| compound | symmetry | case | functional | remark | net spin moment [μ_B/atom] |
|---|---|---|---|---|---|
| NaAlSn<sub>4</sub>Ge | P1 | - | r2SCAN+rVV10 | - | 0.0 |
| SrBi<sub>4</sub>Fe<sub>5</sub>O<sub>15</sub> | P1 | - | r2SCAN+U | - | 0.2 |
| K<sub>2</sub>AgCuCl<sub>6</sub> | C2/m | - | r2SCAN+U+rVV10 | - | 0.0 |
| BaCaF<sub>5</sub> | Pmmm | - | r²SCAN | - | 0.1 |
| LiYFe<sub>2</sub>Te<sub>4</sub> | P2/m | - | r²SCAN | - | 0.0 |
| Ca5(AsO4)3(OH) | P63 | - | r²SCAN | - | 0.0 |
| Pb<sub>16</sub>Tm<sub>7</sub>ScSb<sub>8</sub>O<sub>48</sub> | C2 | - | r2SCANh | 4f moments left out | 0.0 |
| CuGaCr4Te8 | F-43m | - | r2SCAN+rVV10 | - | 0.8 |
| B2 uranium monoarsenide | - | (1 1 0) face, 9.8 Å film | HSE | - | 1.5 |
| Sc<sub>2</sub>Nb<sub>3</sub>Si<sub>3</sub> | Amm2 | - | r2SCAN+rVV10 | - | 0.0 |
| Cs<sub>2</sub>MgV<sub>8</sub>Si<sub>16</sub>O<sub>46</sub> | P1 | - | r2SCAN+U+rVV10 | the magnetic order is undecided | 0.0 |
| PuK$_2$RbF$_6$ | P2$_1$/c | - | r2SCAN+U | - | 0.5 |